First-principles data

| formula | symmetry | theory | result |
|---|---|---|---|
| Ba₂Pd₃Zn | Pmm2, no. 25 | r2SCAN | occupation n_5p per Ba atom 6.0; mean energy of the filled barium 5p states measured from the Fermi level -13.57 eV; occupation n_4d per Pd atom 9.6; mean energy of the filled palladium 4d states measured from the Fermi level -2.53 eV; occupation n_3d per Zn atom 10; mean energy of the filled zinc 3d states measured from the Fermi level -7.29 eV |
| Y₃Ir₂PdIn₃ | P6̄2m, no. 189 | r2SCAN | occupation n_5s per In atom 1.1; mean energy of the filled indium 5s states measured from the Fermi level -6.05 eV; occupation n_5p per In atom 2.2; mean energy of the filled indium 5p states measured from the Fermi level -2.75 eV |
| ZrCo₃P₂ | C2/m, no. 12 | r2SCAN | occupation n_4d per Zr atom 3.2; mean energy of the filled zirconium 4d states measured from the Fermi level -3.33 eV; occupation n_3d per Co atom 7.9; mean energy of the filled cobalt 3d states measured from the Fermi level -2.28 eV; occupation n_3p per P atom 3.7; mean energy of the filled phosphorus 3p states measured from the Fermi level -5.56 eV |
| K₂Ba₃I₈ | C2/m, no. 12 | r²SCAN+rVV10 | occupation n_3p per K atom 6.0; occupied K 3p band center relative to the valence band maximum -12.55 eV; occupation n_5p per Ba atom 6.0; occupied Ba 5p band center relative to the valence band maximum -11.88 eV; occupation n_5p per I atom 5.8; occupied I 5p band center relative to the valence band maximum -0.77 eV |
| hexagonal MnPtGa | P63/mmc | r2SCAN | occupation n_3d per Mn atom 5.5; mean energy of the filled manganese 3d states measured from the Fermi level -3.28 eV; occupation n_5d per Pt atom 9.0; mean energy of the filled platinum 5d states measured from the Fermi level -3.88 eV; occupation n_4s per Ga atom 1.3; mean energy of the filled gallium 4s states measured from the Fermi level -7.47 eV |
| Cs2Pa3NpO12 | R-3m | r2SCAN | occupation n_6d per Np atom 1.7; occupied Np 6d band center relative to the valence band maximum -3.41 eV; occupation n_5f per Np atom 3.5; occupied Np 5f band center relative to the valence band maximum -2.24 eV; occupation n_2p per O atom 4.6; occupied O 2p band center relative to the valence band maximum -1.95 eV |
| CaAu2Ge2 | I4/mmm | r2SCAN | occupation n_5d per Au atom 9.7; mean energy of the filled gold 5d states measured from the Fermi level -5.15 eV; occupation n_4s per Ge atom 1.6; mean energy of the filled germanium 4s states measured from the Fermi level -9.01 eV; occupation n_4p per Ge atom 3.3; mean energy of the filled germanium 4p states measured from the Fermi level -3.63 eV |
| Mo2CrB2 | P4/mbm | r2SCAN | occupation n_4d per Mo atom 5.1; mean energy of the filled molybdenum 4d states measured from the Fermi level -3.70 eV; occupation n_3d per Cr atom 5.0; mean energy of the filled chromium 3d states measured from the Fermi level -2.44 eV; occupation n_2p per B atom 2.5; mean energy of the filled boron 2p states measured from the Fermi level -4.67 eV |
| CaLa2S2F4 | I4/mmm | r2SCAN | occupation n_2p per F atom 5.6; occupied F 2p band center relative to the valence band maximum -4.91 eV |
| Ti2Mn2Fe2GeSi | P-4m2 | r2SCAN | occupation n_4s per Ge atom 1.4; mean energy of the filled germanium 4s states measured from the Fermi level -10.08 eV; occupation n_4p per Ge atom 3.5; mean energy of the filled germanium 4p states measured from the Fermi level -4.21 eV; occupation n_3p per Si atom 3.4; mean energy of the filled silicon 3p states measured from the Fermi level -4.25 eV |
| Ta₄InSnC₂ | P6̄m2, no. 187 | r2SCAN | occupation n_5d per Ta atom 4.0; mean energy of the filled tantalum 5d states measured from the Fermi level -3.57 eV; occupation n_5s per In atom 1.1; mean energy of the filled indium 5s states measured from the Fermi level -6.30 eV; occupation n_5p per In atom 2.2; mean energy of the filled indium 5p states measured from the Fermi level -3.66 eV |
| Y₂PdPtAl₄ | Amm2, no. 38 | r2SCAN | occupation n_3p per Al atom 2.3; mean energy of the filled aluminum 3p states measured from the Fermi level -2.89 eV |
| LaRuAl₄ | Pmma, no. 51 | r2SCAN | occupation n_5d per La atom 2.3; mean energy of the filled lanthanum 5d states measured from the Fermi level -2.20 eV; occupation n_4f per La atom 0.2; mean energy of the filled lanthanum 4f states measured from the Fermi level -1.24 eV; occupation n_4d per Ru atom 7.7; mean energy of the filled ruthenium 4d states measured from the Fermi level -2.46 eV |
| YMgPt2 | P4/mmm | r2SCAN | occupation n_4d per Y atom 2.2; mean energy of the filled yttrium 4d states measured from the Fermi level -3.54 eV; occupation n_5d per Pt atom 9.2; mean energy of the filled platinum 5d states measured from the Fermi level -3.41 eV |
| BaMn2V2O8 | I41/acd | r²SCAN+U | occupation n_2p per O atom 5.0; occupied O 2p band center relative to the valence band maximum -3.49 eV |
| NdRh3B2 | P6/mmm | r2SCAN | occupation n_5d per Nd atom 2.1; mean energy of the filled neodymium 5d states measured from the Fermi level -3.04 eV; occupation n_4d per Rh atom 8.2; mean energy of the filled rhodium 4d states measured from the Fermi level -3.25 eV; occupation n_2p per B atom 2.4; mean energy of the filled boron 2p states measured from the Fermi level -4.20 eV |